DFT results

GGA-PBEsol predicts that AlSnMn [P42/mmc] has a magnetic moment of 0.5 μB per atom. r²SCAN gives Zr2GeSiS2 [P-4m2] a modulus of rigidity of 90.2 GPa, a Young's modulus of 220 GPa, a Poisson ratio of 0.22, a crystal density of 5.51 g cm⁻³, a bulk modulus (K) of 131 GPa and a Ranganathan–Ostoja-Starzewski anisotropy index of 0.11. r²SCAN gives FeIr [R-3m] a formation energy of -0.1 eV atom⁻¹. r²SCAN predicts that Rh2Mg4GeSi [P-6m2] has a modulus of rigidity of 61.5 GPa, a Young's modulus of 153 GPa, a Poisson ratio of 0.24, a crystal density of 4.93 g cm⁻³, a bulk modulus (K) of 91.3 GPa and a Ranganathan–Ostoja-Starzewski anisotropy index of 0.31. r²SCAN predicts that IrCo3 [Pmmn] has a stiffness coefficient c44 of 73.9 GPa, a stiffness coefficient c55 of 76.9 GPa and a stiffness coefficient c66 of 99.2 GPa. r²SCAN with spin–orbit coupling gives holes in post-perovskite calcium metastannate a Seebeck coefficient (1e+18 cm⁻³ doping, 300 K) of 787 μV/K, a Seebeck coefficient (1e+19 cm⁻³ doping, 300 K) of 589 μV/K, a Seebeck coefficient (1e+20 cm⁻³ doping, 300 K) of 393 μV/K and a Seebeck coefficient (1e+21 cm⁻³ doping, 300 K) of 207 μV/K. r²SCAN predicts that SnZn2 [Imm2] has a bulk modulus B of 65 GPa. r²SCAN+rVV10 predicts that Ga4TlI5 [Immm] has a distance to the convex hull of 122 meV per atom, an energy of cohesion of 2.52 eV atom⁻¹, a crystal density of 5.17 g cm⁻³ and a formation energy with SOC of -0.325 eV atom⁻¹. r²SCAN+U predicts that 6H-caesium nickel fluoride has a formation energy of -2.6 eV atom⁻¹. r²SCAN with spin–orbit coupling gives Ag6SeSF2 [P1] (remark: The undoped crystal's own electrons and holes change the coefficient by 10 μV/K or more up to 10¹⁸ per cm³ at 600 K and up to 10¹⁹ at 900 K, and the second set's often at heavier doping and lower temperature too. Those values, of which some even have their sign reversed, hang on the gap, and on giving electrons and holes the same relaxation time. r2SCAN usually makes a gap too narrow. HSE06 gives these bands a gap of 1.28 eV) a ratio of electrical conductivity to relaxation time along the highest-conductivity axis at 600 K without doping of 0.0080 ×10¹⁸ per Ω m s, a ratio of electrical conductivity to relaxation time along the highest-conductivity axis at 900 K without doping of 0.14 ×10¹⁸ per Ω m s, an undoped σ/τ along the second-best conducting axis at 600 K of 0.0061 ×10¹⁸ per Ω m s, an undoped σ/τ along the second-best conducting axis at 900 K of 0.11 ×10¹⁸ per Ω m s, an undoped σ/τ along the least conducting axis at 600 K of 0.0024 ×10¹⁸ per Ω m s and an undoped σ/τ along the least conducting axis at 900 K of 0.043 ×10¹⁸ per Ω m s. HSE gives L12 MnNi3 [Pm-3m] (+1.6% biaxial strain in the (001) plane) (remark: without LO-TO splitting) a highest phonon wavenumber at q = 0 (without LO–TO splitting) of 289 cm^-1. r²SCAN predicts that Th3SrN4 [R-3m] has a magnetic moment of 0.0 μB per atom.